Q: What does HSE06 with spin–orbit coupling give for holes in SrAl₂Se₄ (Cccm)?
A: The thermoelectric power (TEP) at 900 K with doping of 1e+18 per cubic centimetre is 734 μV/K, the thermoelectric power (TEP) at 900 K with doping of 1e+19 per cubic centimetre is 535 μV/K, the thermoelectric power (TEP) at 900 K with doping of 1e+20 per cubic centimetre is 338 μV/K and the thermoelectric power (TEP) at 900 K with doping of 1e+21 per cubic centimetre is 146 μV/K.